Q: What does HSE06 hybrid DFT give for P_{O} (site 1 of 2) in rhombohedral La3YO6 (R-3, No. 148) (substitution level 1/24)?
A: The energy of substitution is 6.98 eV.

Q: What does r²SCAN+SOC give for triclinic C10H10ClN3O2S (P-1, No. 2)?
A: The r2SCAN-calculated gap including spin-orbit effects is 1.99 eV.

Q: What does r²SCAN+U give for monoclinic Ba2CoSi2O7?
A: The formation energy is -3.00 eV atom⁻¹.

Task: estimate the r2SCAN meta-GGA result for Ba on Hf's site next to Ta on Hf's site in monoclinic HfO2 (P21/c) (remark: the host may rearrange around Ba_Hf–Ta_Hf(+1)).
Answer: transition level ε(1+/1-) measured from the VBM 0.61 eV

Q: What does r2SCAN meta-GGA give for the (310) surface of V8Ru (I4/mmm) (ending in 3 V over V2Ru)?
A: The surface energy is 2.97 J/m².

Q: What does DFT (PBEsol) give for orthorhombic SnSi4C2Ge3(100) (Imm2, No. 44) (d_slab = 3.5 Å)?
A: The CBM depth below vacuum is 4.08 eV.

Task: estimate the r2SCAN meta-GGA result for trigonal CdZnO2 (P3m1, No. 156).
Answer: maximum squared thickness-shear coupling factor 19.8 %, maximum effective transverse piezoelectric stress constant of a clamped thin film 1.41 C m⁻² and maximum piezoelectric energy-harvesting figure of merit (FOM) 18.4 GPa

Q: What does r²SCAN+rVV10 give for glassy Al31.7B12.3O35.8N20.1 (remark: a learned potential made the glass)?
A: The constant-volume specific heat (harmonic approximation, 100 K) is 0.221 J/g·K, the constant-volume specific heat (harmonic approximation, 150 K) is 0.394 J/g·K, the constant-volume specific heat (harmonic approximation, 200 K) is 0.553 J/g·K, the constant-volume specific heat (harmonic approximation, 250 K) is 0.688 J/g·K, the constant-volume specific heat (harmonic approximation, 300 K) is 0.799 J/g·K and the constant-volume specific heat (harmonic approximation, 400 K) is 0.961 J/g·K.

Q: What does r2SCAN meta-GGA give for orthorhombic Sr5ZrTi4O15 (Cmmm, No. 65)?
A: The Zr 4d orbital occupancy per atom is 1.8, the occupied Zr 4d band center relative to the valence band maximum is -3.54 eV, the Ti 3d orbital occupancy per atom is 2.0, the occupied Ti 3d band center relative to the valence band maximum is -3.31 eV, the O 2p orbital occupancy per atom is 5.1 and the occupied O 2p band center relative to the valence band maximum is -2.24 eV.

Task: estimate the r2SCAN meta-GGA result for MgHfP2 (R-3m).
Answer: shortest Hf–P bond length 2.63 Å and shortest Mg–P bond length 2.68 Å

Q: What does r2SCAN meta-GGA give for orthorhombic Ca6In5Ga (Cmmm, No. 65)?
A: The ε″ (interband, 0.5 eV) is 6.5, the ε″ (interband, 0.75 eV) is 9.6, the ε″ (interband, 1 eV) is 12, the ε″ (interband, 1.25 eV) is 16, the ε″ (interband, 1.5 eV) is 20 and the ε″ (interband, 2 eV) is 10.

Q: What does r²SCAN+U+rVV10 give for monoclinic NiSO4 (P21/m, No. 11)?
A: The 1D u_rms(Ni) at 298 K is 0.092 Å, the 1D u_rms(S) at 298 K is 0.081 Å and the 1D u_rms(O) at 298 K is 0.099 Å.